Simulation summary

* alpha′-Ag3In: DFT (r2SCAN) resistivity temperature coefficient α at 300 K 0.34 % per K, electrical resistivity at 77 K 1.2 μΩ-cm, 8 nm wire resistivity at 300 K along the best of three axes 16 μΩ-cm, electronic mean free path λ at T = 300 K weighted by contribution to the current 17 nm, τ_Drude (300 K) 12 fs, electron thermal conductivity ke at 300 K (WF law) 130 W/mK
* Ni3P (Cmcm): DFT (r2SCAN) resistivity temperature coefficient α at 300 K 0.38 % per K, electrical resistivity at 77 K 1.5 μΩ-cm, 8 nm wire resistivity at 300 K along the best of three axes 15 μΩ-cm, electronic mean free path λ at T = 300 K weighted by contribution to the current 12 nm, τ_Drude (300 K) 26 fs, electron thermal conductivity ke at 300 K (WF law) 65 W/mK
* B1 ScAs: DFT (r2SCAN) resistivity temperature coefficient α at 300 K 0.39 % per K, electrical resistivity at 77 K 1.8 μΩ-cm, 8 nm wire resistivity at 300 K along the best of three axes 68 μΩ-cm, electronic mean free path λ at T = 300 K weighted by contribution to the current 30 nm, τ_Drude (300 K) 40 fs, electron thermal conductivity ke at 300 K (WF law) 41 W/mK
* ZrSiTe (P4/nmm): DFT (r2SCAN) resistivity temperature coefficient α at 300 K 0.39 % per K, electrical resistivity at 77 K 2.0 μΩ-cm, 8 nm wire resistivity at 300 K along the best of three axes 35 μΩ-cm, electronic mean free path λ at T = 300 K weighted by contribution to the current 15 nm, τ_Drude (300 K) 21 fs, electron thermal conductivity ke at 300 K (WF law) 38 W/mK
* Zr5SiSb3 (No. 193): DFT (r2SCAN) resistivity temperature coefficient α at 300 K 0.37 % per K, electrical resistivity at 77 K 8.4 μΩ-cm, 8 nm wire resistivity at 300 K along the best of three axes 62 μΩ-cm, electronic mean free path λ at T = 300 K weighted by contribution to the current 5.6 nm, τ_Drude (300 K) 13 fs, electron thermal conductivity ke at 300 K (WF law) 13 W/mK
* Sc3Ru2Zn (No. 123): DFT (r2SCAN) resistivity temperature coefficient α at 300 K 0.36 % per K, electrical resistivity at 77 K 1.8 μΩ-cm, 8 nm wire resistivity at 300 K along the best of three axes 18 μΩ-cm, electronic mean free path λ at T = 300 K weighted by contribution to the current 9.4 nm, τ_Drude (300 K) 13 fs, electron thermal conductivity ke at 300 K (WF law) 64 W/mK
* NiAs-type AlP (No. 194): DFT (r2SCAN) resistivity temperature coefficient α at 300 K 0.40 % per K, electrical resistivity at 77 K 3.3 μΩ-cm, 8 nm wire resistivity at 300 K along the best of three axes 48 μΩ-cm, electronic mean free path λ at T = 300 K weighted by contribution to the current 14 nm, τ_Drude (300 K) 15 fs, electron thermal conductivity ke at 300 K (WF law) 21 W/mK
* Ca4Pd4Si3 (No. 15): DFT (PBEsol) resistivity temperature coefficient α at 300 K 0.37 % per K, electrical resistivity at 77 K 9.1 μΩ-cm, 8 nm wire resistivity at 300 K along the best of three axes 75 μΩ-cm, electronic mean free path λ at T = 300 K weighted by contribution to the current 5.6 nm, τ_Drude (300 K) 13 fs, electron thermal conductivity ke at 300 K (WF law) 13 W/mK
* Sc5MgZn6 (No. 71): DFT (r2SCAN) resistivity temperature coefficient α at 300 K 0.36 % per K, electrical resistivity at 77 K 5.5 μΩ-cm, 8 nm wire resistivity at 300 K along the best of three axes 45 μΩ-cm, electronic mean free path λ at T = 300 K weighted by contribution to the current 5.2 nm, τ_Drude (300 K) 12 fs, electron thermal conductivity ke at 300 K (WF law) 22 W/mK
* ScGe (Cmcm): DFT (r2SCAN) resistivity temperature coefficient α at 300 K 0.38 % per K, electrical resistivity at 77 K 2.7 μΩ-cm, 8 nm wire resistivity at 300 K along the best of three axes 17 μΩ-cm, electronic mean free path λ at T = 300 K weighted by contribution to the current 8.3 nm, τ_Drude (300 K) 14 fs, electron thermal conductivity ke at 300 K (WF law) 34 W/mK
* ZrSn2 (No. 70): PBEsol+SOC resistivity temperature coefficient α at 300 K 0.36 % per K, electrical resistivity at 77 K 2.6 μΩ-cm, 8 nm wire resistivity at 300 K along the best of three axes 33 μΩ-cm, electronic mean free path λ at T = 300 K weighted by contribution to the current 13 nm, τ_Drude (300 K) 15 fs, electron thermal conductivity ke at 300 K (WF law) 47 W/mK
* SrPd2P2 (I4/mmm): DFT (r2SCAN) resistivity temperature coefficient α at 300 K 0.36 % per K, electrical resistivity at 77 K 4.5 μΩ-cm, 8 nm wire resistivity at 300 K along the best of three axes 23 μΩ-cm, electronic mean free path λ at T = 300 K weighted by contribution to the current 6.5 nm, τ_Drude (300 K) 8.4 fs, electron thermal conductivity ke at 300 K (WF law) 31 W/mK
* Y4PtGa12 (No. 229): PBEsol+SOC resistivity temperature coefficient α at 300 K 0.36 % per K, electrical resistivity at 77 K 4.9 μΩ-cm, 8 nm wire resistivity at 300 K along the best of three axes 64 μΩ-cm, electronic mean free path λ at T = 300 K weighted by contribution to the current 12 nm, τ_Drude (300 K) 16 fs, electron thermal conductivity ke at 300 K (WF law) 26 W/mK
* Zr5CN4 (No. 166): DFT (r2SCAN) resistivity temperature coefficient α at 300 K 0.44 % per K, electrical resistivity at 77 K 1.5 μΩ-cm, 8 nm wire resistivity at 300 K along the best of three axes 27 μΩ-cm, electronic mean free path λ at T = 300 K weighted by contribution to the current 5.4 nm, τ_Drude (300 K) 5.5 fs, electron thermal conductivity ke at 300 K (WF law) 42 W/mK
* YIrAl5 (P4/mmm): DFT (r2SCAN) resistivity temperature coefficient α at 300 K 0.38 % per K, electrical resistivity at 77 K 1.6 μΩ-cm, 8 nm wire resistivity at 300 K along the best of three axes 23 μΩ-cm, electronic mean free path λ at T = 300 K weighted by contribution to the current 16 nm, τ_Drude (300 K) 18 fs, electron thermal conductivity ke at 300 K (WF law) 59 W/mK
* LaRuSi (No. 129): DFT (r2SCAN) resistivity temperature coefficient α at 300 K 0.36 % per K, electrical resistivity at 77 K 9.9 μΩ-cm, 8 nm wire resistivity at 300 K along the best of three axes 55 μΩ-cm, electronic mean free path λ at T = 300 K weighted by contribution to the current 3.1 nm, τ_Drude (300 K) 7.3 fs, electron thermal conductivity ke at 300 K (WF law) 14 W/mK